Simulation summary

CdGe2I6 in P-31m / HSE06+D3 / volume 34.0 Å³ per atom
PdCr2S4 in Fd-3m / r2SCAN / density 4.54 g/cm³
Cmcm Nb2B3(111) on Fm-3m Cu(111), fit 4 / r2SCAN+rVV10 / work of separation 3.16 J/m² / shortest distance across 2.04 Å / contact potential -0.611 eV
RaFe2S3 in Amm2 / r2SCAN / electron mass (along b) 30 m_e / electron mass (along a) 32 m_e / electron mass (along c) 39 m_e
Sr2Ti4O9F2 in C2/m / r2SCAN / shear modulus 61.2 GPa / Young's modulus 159 GPa / Poisson ratio 0.30 / density 4.36 g/cm³ / hydrostatic bulk modulus 125 GPa / universal anisotropy index 0.61
La3SbO7 in Cmcm, electrons in the conduction band / r2SCAN+SOC / Seebeck coefficient at 600 K (doping 1e+18 per cm³) -535 μV/K / Seebeck coefficient at 600 K (doping 1e+19 per cm³) -339 μV/K / Seebeck coefficient at 600 K (doping 1e+20 per cm³) -158 μV/K / Seebeck coefficient at 600 K (doping 1e+21 per cm³) -43 μV/K
BiInO3 in Pnma, Bi 4f photoelectron line, reference: bismuth, in space group 166 / r2SCAN / binding energy from the valence band top 157.32 eV / binding energy shift 0.32 eV / initial state part of the shift -0.88 eV / screening part of the shift 1.20 eV
ThTc2 in P63/mmc / PBEsol+SOC / superconducting temperature at other mu star (0.10) 3.3 K / superconducting temperature at other mu star (0.16) 1.5 K